Computed values

RhPt (R-3m) was studied in rSCAN, where its unit cell volume (hexagonal axes) equals 87.23 Å³ and its number of formula units Z equals 3.